formula & space group & system & method & remark & energy of defect formation with the Fermi level at the gap centre [eV] \\
\hline
CuGa$_2$AsTe$_2$ & I$\bar{4}$m2, #119 & Mg$_\text{Cu}$, in the growth regime where the defect forms most readily & r²SCAN+rVV10 with HSE06 band edges & - & 0.78 \\
Cu$_2$MoSe$_4$ & P$\bar{4}$2m, #111 & Va$_\text{Mo}$, in the growth regime where the defect forms most readily & r²SCAN+rVV10 with HSE06 band edges & - & 1.81 \\
Cu$_2$ZnGeTe$_3$S & Cm, #8 & Mg$_\text{Cu}$, in the growth regime where the defect forms most readily & r²SCAN+rVV10 with HSE06 band edges & - & 0.93 \\
ordered Mg$_{0.5}$Zn$_{0.5}$Se & Cm, #8 & F$_\text{Se}$, under growth conditions most conducive to the defect, on the 2a site at (0.68, 0, 0.55) & r²SCAN+rVV10 with HSE06 band edges & - & 1.19 \\
C$_{12}$H$_{10}$CdN$_2$O$_8$ & P2/c, #13 & Va$_\text{C}$, 4g position (0.44, 0.29, 0.53), host decomposition products as atomic reservoirs & r²SCAN+rVV10 with HSE06 band edges & - & 0.51 \\
1T-SnSe$_2$ & P$\bar{3}$m1, #164 & Sn$_\text{i}$, in the growth regime where the defect forms most readily & r²SCAN+rVV10 with HSE06 band edges & further charges may be stable & 0.22 \\
ZrS$_3$ & Cmcm, #63 & As$_\text{S}$, Wyckoff position 8g (0.2, 0.91, 0.25), chemical potential limit giving the lowest defect formation energy & r²SCAN+rVV10 with HSE06 band edges & - & 1.31 \\
norsethite BaMg(CO$_3$)$_2$ & R$\bar{3}$c, #167 & Li$_\text{Mg}$, in the growth regime where the defect forms most readily & r²SCAN with HSE06 band edges & further charges may be stable & -0.70 \\
Cu$_2$CdSnTe$_3$S & Cm, #8 & F$_\text{S}$, in the growth regime where the defect forms most readily & r²SCAN+rVV10 with HSE06 band edges & - & 1.55 \\
normal spinel Mg$_2$TiO$_4$ & - & Va$_\text{O}$, in the growth regime where the defect forms most readily & r²SCAN with HSE06 band edges & - & 1.17 \\
SrCuScS$_3$ & Cmcm, #63 & Cu$_\text{Sc}$, in the growth regime where the defect forms most readily & r²SCAN with HSE06 band edges & further charges may be stable & 0.83 \\
BaGe2As2 & P42mc & As vacancy, in the growth that favours it most & r²SCAN+rVV10 with HSE06 band edges & - & 1.32 \\
ZnRh$_2$O$_4$ & Fd$\bar{3}$m, #227 & O$_\text{i}$, in the growth regime where the defect forms most readily & r²SCAN with HSE06 band edges & further charges may be stable & 2.80 \\
CdS & P6$_3$mc, #186 & H$_\text{i}$, in the growth regime where the defect forms most readily & r²SCAN+rVV10 with HSE06 band edges & - & 1.28 \\
chromatite (CaCrO$_4$) & - & La$_\text{Ca}$, in the growth regime where the defect forms most readily & r²SCAN with HSE06 band edges & further charges may be stable; Its formation energy is below zero at every Fermi level, so either the crystal takes up this defect in bulk, or a competing phase that would limit it isn't listed & -1.03 \\
Ga$_2$GeSe & I$\bar{4}$2d, #122 & Se$_\text{Ga}$, in the growth regime where the defect forms most readily & r²SCAN with HSE06 band edges & - & 2.65 \\
PbTiO$_3$ & C2/c, #15 & F$_\text{O}$, 8f site at (0.14, 0.22, 0.85), most favorable growth conditions for the defect & r²SCAN with HSE06 band edges & further charges may be stable & -0.21 \\
Rb$_2$NaAl$_6$F$_{21}$ & C2, #5 & Va$_\text{F}$, 4c site (0.14, 0.72, 0.12), most favorable growth conditions for this defect & r²SCAN with HSE06 band edges & By its imaginary polar vibration the perfect crystal would distort at 0 K, and these numbers are for the undistorted form & -0.67 \\
YCuSe2 & P2/m & As on Se's site, site 2n at 0.26 0.5 0.17, in the growth that favours it most & r²SCAN with HSE06 band edges & further charges may be stable & 1.20 \\
Ba$_2$Si$_5$N$_8$ & Pmn2$_1$, #31 & N$_\text{Si}$, under growth conditions most conducive to the defect, on the 2a site at (0, 0.95, 0.69) & r²SCAN with HSE06 band edges & further charges may be stable & 8.36 \\
Li8PbO6 & R-3 & O vacancy, in the growth that favours it most & r²SCAN with HSE06 band edges & further charges may be stable & 2.18 \\
LaGaOS$_2$ & Pbcm, #57 & Va$_\text{O}$, in the growth regime where the defect forms most readily & r²SCAN with HSE06 band edges & further charges may be stable & 1.16 \\
GeP$_2$ & Pbam, #55 & Si$_\text{P}$, Wyckoff position 4h (0.11, 0.61, 0.5), at the chemical potential limit most favourable to the defect & r²SCAN+rVV10 with HSE06 band edges & - & 1.32 \\
Sn$_2$TeSe$_6$ & C2/m, #12 & Se$_\text{i}$, in the growth regime where the defect forms most readily & r²SCAN+rVV10 with HSE06 band edges & further charges may be stable & 1.27 \\